Calculated properties

Cs4Np3Si4O17 in C2/m
functional: r2SCAN shifted to the HSE06 gap
theoretical onset energy in excess of the band gap E_g: 0.00 eV
direct optical absorption onset E_onset at 10 μm⁻¹: 0.92 eV
absorption coefficient at 589 nm from direct transitions: 2.7 per μm

Ba4S5Sn in I4
functional: r2SCAN+rVV10 shifted to the HSE06 gap
theoretical onset energy in excess of the band gap E_g: 0.63 eV
direct optical absorption onset E_onset at 10 μm⁻¹: 3.22 eV
absorption coefficient at 589 nm from direct transitions: 0.00 per μm
ideal PCE at 0.5 μm absorber thickness (direct transitions only): 2.9 %

As2LiPaPd2 in P-3m1
functional: r2SCAN shifted to the HSE06 gap
theoretical onset energy in excess of the band gap E_g: 0.28 eV
direct optical absorption onset E_onset at 10 μm⁻¹: 1.14 eV
absorption coefficient at 589 nm from direct transitions: 71 per μm
ideal PCE at 0.5 μm absorber thickness (direct transitions only): 20.0 %

Rb2Cu2CrS4 in P42/mcm
functional: r2SCAN shifted to the HSE06 gap
theoretical onset energy in excess of the band gap E_g: 0.52 eV
direct optical absorption onset E_onset at 10 μm⁻¹: 1.90 eV
absorption coefficient at 589 nm from direct transitions: 13 per μm
ideal PCE at 0.5 μm absorber thickness (direct transitions only): 18.1 %

As2BaSi2 in P42mc
functional: r2SCAN+rVV10 shifted to the HSE06 gap
theoretical onset energy in excess of the band gap E_g: 1.04 eV
direct optical absorption onset E_onset at 10 μm⁻¹: 2.05 eV
absorption coefficient at 589 nm from direct transitions: 12 per μm
ideal PCE at 0.5 μm absorber thickness (direct transitions only): 10.8 %

AmO4Rb5 in Pmmn
functional: r2SCAN+rVV10 shifted to the HSE06 gap
theoretical onset energy in excess of the band gap E_g: 0.28 eV
direct optical absorption onset E_onset at 10 μm⁻¹: 3.78 eV
absorption coefficient at 589 nm from direct transitions: 1.2 per μm
ideal PCE at 0.5 μm absorber thickness (direct transitions only): 17.7 %

C14H12O8S4 in P-1
functional: r2SCAN+rVV10 shifted to the HSE06 gap
theoretical onset energy in excess of the band gap E_g: 0.01 eV
direct optical absorption onset E_onset at 10 μm⁻¹: 3.72 eV
absorption coefficient at 589 nm from direct transitions: 3.5 per μm
ideal PCE at 0.5 μm absorber thickness (direct transitions only): 22.9 %

Mg2STe in P3m1
functional: r2SCAN+rVV10 shifted to the HSE06 gap
theoretical onset energy in excess of the band gap E_g: 0.97 eV
direct optical absorption onset E_onset at 10 μm⁻¹: 4.68 eV
absorption coefficient at 589 nm from direct transitions: 0.00 per μm
ideal PCE at 0.5 μm absorber thickness (direct transitions only): 4.3 %

AgNSr2 in R3m
functional: r2SCAN+rVV10 shifted to the HSE06 gap
theoretical onset energy in excess of the band gap E_g: 0.74 eV
direct optical absorption onset E_onset at 10 μm⁻¹: 1.05 eV
ideal PCE at 0.5 μm absorber thickness (direct transitions only): 1.7 %

MnN3PaRb in P21/m
functional: r2SCAN shifted to the HSE06 gap
theoretical onset energy in excess of the band gap E_g: 0.00 eV
direct optical absorption onset E_onset at 10 μm⁻¹: 2.51 eV
absorption coefficient at 589 nm from direct transitions: 0.00 per μm
ideal PCE at 0.5 μm absorber thickness (direct transitions only): 12.7 %

BaIn4Se7 in Pmn21
functional: r2SCAN+rVV10 shifted to the HSE06 gap
theoretical onset energy in excess of the band gap E_g: 0.17 eV
direct optical absorption onset E_onset at 10 μm⁻¹: 2.87 eV
absorption coefficient at 589 nm from direct transitions: 0.32 per μm
ideal PCE at 0.5 μm absorber thickness (direct transitions only): 17.3 %

Cl9Nb2Rb5S4 in Immm
functional: r2SCAN+rVV10 shifted to the HSE06 gap
theoretical onset energy in excess of the band gap E_g: 0.76 eV
direct optical absorption onset E_onset at 10 μm⁻¹: 3.45 eV
absorption coefficient at 589 nm from direct transitions: 0.00 per μm
ideal PCE at 0.5 μm absorber thickness (direct transitions only): 2.1 %

GeO6PtSr in P-31c
functional: r2SCAN shifted to the HSE06 gap
theoretical onset energy in excess of the band gap E_g: 0.00 eV
direct optical absorption onset E_onset at 10 μm⁻¹: 0.50 eV
absorption coefficient at 589 nm from direct transitions: 16 per μm
ideal PCE at 0.5 μm absorber thickness (direct transitions only): 12.0 %

vacancy-ordered double perovskite rubidium hexaiodotellurate in P4/mnc
functional: r2SCAN shifted to the HSE06 gap with spin–orbit coupling
theoretical onset energy in excess of the band gap E_g: 0.25 eV
direct optical absorption onset E_onset at 10 μm⁻¹: 2.16 eV
absorption coefficient at 589 nm from direct transitions: 5.9 per μm
ideal PCE at 0.5 μm absorber thickness (direct transitions only): 18.7 %

Ag2Ba2F7 in C2/m
functional: r2SCAN shifted to the HSE06 gap
theoretical onset energy in excess of the band gap E_g: 0.01 eV
direct optical absorption onset E_onset at 10 μm⁻¹: 0.91 eV

IrLa2O6Zn in R-3
functional: r2SCAN shifted to the HSE06 gap
theoretical onset energy in excess of the band gap E_g: 0.14 eV
direct optical absorption onset E_onset at 10 μm⁻¹: 1.47 eV
ideal PCE at 0.5 μm absorber thickness (direct transitions only): 21.2 %